NiSc8Zn2 (C2/m, #12) by DFT (r2SCAN) => resistivity times mean free path along worst axis 55.1 ×10⁻¹⁶ Ω m²
AlBa2GaTe5 (Cmc2_1, #36) by r2SCAN+rVV10 shifted to the HSE06 gap => refractive index at long wavelengths 2.82, electronic permittivity 7.97, refractive index at 589 nm 3.19, birefringence at long wavelengths 0.199, birefringence at 589 nm 0.281, onset of direct absorption at 1 per μm 1.55 eV
Zr4InC2P (P-6m2) by DFT (r2SCAN) => volume 17.1 Å³ per atom
Ag2AuInSr (Imm2, #44) by DFT (r2SCAN) => states at the Fermi level 0.32 per eV per atom